- Lu2SeS2 (Immm, No. 71): r2SCAN+rVV10 conventional cell volume (10 atoms) 252.1 Å³
- TiCl3 (C2/c): r2SCAN+U+rVV10 unit cell volume 771.2 Å³, number of atoms in the cell 32
- LaMoN3 (Cmcm, No. 63): HSE06 unit cell volume (20 atoms) 301.3 Å³
- AgSe (C2/c, No. 15): PW91 (remark: doubtful: it relaxed to a cell whose proportions differ from the given one's by over 8%) cell volume 188.3 Å³, number of atoms in the cell 8